First-principles data

Compound; Symmetry; Functional; Result
Y3SiTe2; No. 71; DFT-r2SCAN; "ρ (I ∥ a) at 300 K 24 micro-ohm cm; ρ (I ∥ b) at 300 K 22 micro-ohm cm; resistivity parallel to c at 300 K 30 micro-ohm cm"
Cu2Ca3Br8; No. 12; r2SCAN+rVV10 shifted to the HSE06 gap; "threshold energy for direct absorption of 1 per micrometer 4.16 eV; calculated onset energy in excess of the band gap E_g 0.07 eV; threshold energy for direct absorption of 10 per micrometer 4.59 eV; absorption coefficient at 589 nm from direct transitions 0.00 per μm; limiting efficiency of a 0.5-micrometre-thick solar cell based on the direct absorption spectrum 0.0 %"